First-principles data

crystal  space group  functional  result
cubic CsK₂P  Fm-3m  r2SCAN meta-GGA  unit cell volume (16 atoms) 537.1 Å³
hexagonal Ti₂GeN  P6₃/mmc  r2SCAN meta-GGA  unit cell volume 102.0 Å³; number of atoms in the cell 8
K2MgTe4  I-42d  r2SCAN+rVV10  unit cell volume 1107 Å³; number of atoms in the cell 28
tetragonal Ba₃Sr₃Pb₂O₂  P-4m2  GGA-PBE  unit cell volume 313.8 Å³; number of formula units Z 1
BeCdSeTe  I212121  DFT-LDA  unit cell volume 378.8 Å³; number of formula units Z 4
NiCuAg3  Cm  GGA-PBEsol  unit cell volume 143.3 Å³; number of formula units Z 2
orthorhombic CdZnTe₂  Pmn2₁  bond-order (force field)  unit cell volume (8 atoms) 244.3 Å³; volume per atom 30.53 Å³
CdSe  P42/mnm  GGA-PBEsol  unit cell volume (Z = 4) 236.9 Å³; volume per atom 29.62 Å³